Simulation summary

1. CuInSn in F-43m: r2SCAN unit cell volume (Z = 4) 256.0 Å³
2. Cu₃BO₃ in R-3c: r2SCAN+U unit cell volume (hexagonal axes) 493.9 Å³, number of formula units Z 6
3. ScSb₅Se₃Te₆ in Cm: r2SCAN+D3(BJ) conventional cell volume 917.6 Å³, number of atoms in the cell 30, volume per atom 30.59 Å³
4. ScPt5P in P4/mmm: optB88-vdW cell volume V (Z = 1) 111.8 Å³
5. TaInO₄ in F-43m: PBEsol volume of the unit cell 704.6 Å³, number of atoms in the cell 24
6. Si₂CGe in R3m: PET-OMAD-S (machine-learned potential) cell volume V (hexagonal axes) 180.3 Å³, number of formula units Z 3, volume per atom 15.02 Å³
7. TiNiGePb in Pmn2₁: optB88-vdW conventional cell volume (8 atoms) 150.8 Å³
8. ScBiTl₂Te₄ in P2/m: r2SCAN+rVV10 unit cell volume 264.6 Å³, number of atoms in the cell 8
9. SnSrK₂Te₄ in I-42m: r2SCAN+rVV10 unit cell volume (Z = 2) 574.4 Å³
10. GeS in R3m: PET-OMAD-S (machine-learned potential) unit cell volume (hexagonal axes) 117.0 Å³, number of formula units Z 3, volume per atom 19.49 Å³
11. Mn₆S₃SeTe₂ in Cm: PET-OMat-S (machine-learned potential) cell volume V (24 atoms) 619.9 Å³
12. SnCr₃Ge₂ in P6/mmm: r2SCAN unit-cell volume 94.93 Å³, number of atoms in the cell 6, volume per atom 15.82 Å³
13. AlPSe₃ in R3: r2SCAN+D3(BJ) cell volume V (hexagonal axes, 30 atoms) 679.0 Å³
14. CdZn6Te7 in R3m: r2SCAN conventional cell volume (hexagonal axes, Z = 3) 1237 Å³, volume per atom 29.46 Å³
15. ZrTl₂Se₃ in P2₁/m: r2SCAN+rVV10 cell volume (12 atoms) 335.2 Å³
16. AlY₂ScO₆ in R3: PBE unit cell volume (hexagonal axes, 30 atoms) 370.6 Å³, volume per atom 12.35 Å³